Computed values

1. Ni₂FeMo (space group No. 119): r2SCAN + spin-orbit coupling magnetization due to electron spin 0.26 T
2. GaCo₄Mn₁₅ (space group No. 123): r2SCAN + spin-orbit coupling magnetization due to electron spin 1.02 T
3. Co₉YSi₂ (space group No. 141): r2SCAN + spin-orbit coupling magnetization due to electron spin 1.01 T
4. ZnAuPdMn (space group No. 119): r2SCAN + spin-orbit coupling magnetization due to electron spin 0.84 T
5. Pt₅RhNi₂ (space group No. 55): r2SCAN + spin-orbit coupling magnetization due to electron spin 0.36 T
6. Co4Ni8Cu (space group C2/m): r2SCAN + spin-orbit coupling magnetization due to electron spin 1.12 T
7. ordered Ni₇Ga₀.₅Al₀.₅ (space group No. 123): r2SCAN + spin-orbit coupling magnetization due to electron spin 0.57 T
8. η-Fe₂Ti₄O: r2SCAN + spin-orbit coupling magnetization due to electron spin 0.19 T
9. IrCoHf (space group No. 74): r2SCAN + spin-orbit coupling magnetization due to electron spin 0.46 T
10. Cu₂Pd₆Ni (space group No. 69): r2SCAN + spin-orbit coupling magnetization due to electron spin 0.20 T
11. RuCoS₄ (space group No. 14): r2SCAN + spin-orbit coupling magnetization due to electron spin 0.13 T
12. Fe₃V₁₃ (space group No. 38): r2SCAN + spin-orbit coupling magnetization due to electron spin 0.05 T